r2SCAN meta-GGA predicts that ordered Ga0.75Al0.25N (space group Pm) has an average self-force constant of Ga of 307 N/m, an average self-force constant of Al of 338 N/m and an average self-force constant of N of 318 N/m.
SevenNet-0+D3(BJ) (machine-learned potential) gives LiNbFePb (space group F-43m) an average volume per atom of 14.6 A^3/atom.
r2SCAN with HSE06 band edges gives V3Si on Si(111), with segregated P (remark: this method failed its lab check) a barrier height ΦBn of 0.58 eV and a barrier height ΦBp of 0.54 eV.
r2SCAN meta-GGA predicts that La2PdSi3 (space group Fmmm) has a mean Bader atomic volume of lanthanum of 22.4 Å3, a mean Bader atomic volume of palladium of 23.6 Å3 and a mean Bader atomic volume of silicon of 21.4 Å3.
r2SCAN meta-GGA predicts that RbBaPO4 (space group Pnma) (T/K = 300) has a κ_lat of 1.2 W/m-K, an isotopically pure κph of 1.2 W/m-K, a lattice thermal conductivity κL for 100 nm grains of 1.0 W/m-K, a lattice thermal diffusivity (D_lat) of 0.62 mm²/s and a ρc_v of 1.90 MJ/(m³ K).
r2SCAN+rVV10 predicts that P3121 BaZnO2(01-12) on Fm-3m RbI(100) has a work of separation of 0.45 J/m^2, a shortest interfacial contact distance of 2.67 Å and an interface dipole Δ of -0.10 eV.
DFT (PBEsol) predicts that Zr4LiCu (space group Cmmm) has an average volume per atom of 19.1 A^3/atom.
r2SCAN meta-GGA predicts that Ho5Au2Bi (space group I4/mcm) has an incompressibility of 69 GPa.